Simulation summary

Calculations on V4Cr2C3S3 in C2/c with DFT-r2SCAN yield a plasma frequency of 0.54 eV, a rms Fermi velocity of 1.22 ×10⁵ m/s, a resistivity times mean free path of 275 ×10⁻¹⁶ Ω m², a lowest plasma frequency of 0.50 eV, a highest plasma frequency of 0.58 eV and a resistivity times mean free path along best axis of 243 ×10⁻¹⁶ Ω m².

With r2SCAN+rVV10, we obtain for potassium barium neptunium telluride (K₂BaNpTe₄) in No. 10 a cohesive energy of 3.81 eV/atom, a density of 5.09 g/cm³ and a formation energy with spin-orbit coupling of -1.440 eV/atom.

With SevenNet-0 (machine-learned potential), we obtain for Hf₂Zr₂CN₃ in No. 164 a lowest optical phonon at the zone centre (negative if imaginary) of 81.30 cm⁻¹.

With DFT-r2SCAN, we obtain for Hf2MnAl3 in R-3m a quadrupole coupling size (Mn) of 7.50 MHz, a highest NQR line (Mn) of 2.22 MHz, a field gradient Vzz (Al) of -1.74 ×10²¹ V/m², a field gradient's asymmetry (Al) of 0.16, a quadrupole coupling size (Al) of 6.18 MHz and a highest NQR line (Al) of 1.84 MHz.

With DFT-r2SCAN, we obtain for SrPtZn₁₁ intermetallic in No. 12 an interband ε2 (0.5 eV) of 134, an interband ε2 (0.75 eV) of 77, an interband ε2 (1 eV) of 47, an interband ε2 (1.25 eV) of 34, an interband ε2 (1.5 eV) of 27 and an interband ε2 (2 eV) of 20.

With r2SCAN+U, we obtain for calcium zinc vanadium oxide (CaZn₃V₄O₁₂) in No. 2 an electron density of states mass of 2.1 m_e, an effective density of conduction states at 300 K of 7.6e+19 per cm³, a distance to the next conduction band of its spin of 0.01 eV, a distance to the conduction bottom of the other spin of 0.41 eV, a hole mass of 5.1 m_e and a hole density of states mass of 4.6 m_e.

Calculations on Zr5BiAs2 in I4/mcm with DFT-r2SCAN yield an electrons per atom (filled shells, Zr 4d) of 3.2, a band centre from the Fermi level (filled shells, Zr 4d) of -1.87 eV, an electrons per atom (filled shells, Bi 6s) of 1.5, a band centre from the Fermi level (filled shells, Bi 6s) of -11.81 eV, an electrons per atom (filled shells, Bi 6p) of 3.6 and a band centre from the Fermi level (filled shells, Bi 6p) of -3.53 eV.

Calculations on titanium tantalum oxide (TiTaO₄) in No. 18 with PBEsol+DMFT yield a largest lasting moment of a d shell in the paramagnet of 0.817 μB and a largest instantaneous moment of a d shell of 1.339 μB.

Calculations on silver cadmium indium sulfide (AgCdInS₃) in No. 8 with HSE06 with spin–orbit coupling yield a undoped Seebeck coefficient with scattering by density of states (900 K) of -677 μV/K.

Calculations on CrPt6Sb in P4/mmm with DFT-r2SCAN yield an energy of formation of -0.24 eV per atom.

With r2SCAN+rVV10 with HSE06 band edges, we obtain for ZrSiO₄(101) (zircon structure) with a TiN(001) overlayer an electron barrier of 2.31 eV.

With DFT-r2SCAN, we obtain for palladium tin sulfide (Pd₈Sn₂S) in No. 71 an interband ε2 (0.5 eV) of 40, an interband ε2 (0.75 eV) of 37, an interband ε2 (1 eV) of 33, an interband ε2 (1.25 eV) of 27, an interband ε2 (1.5 eV) of 24 and an interband ε2 (2 eV) of 22.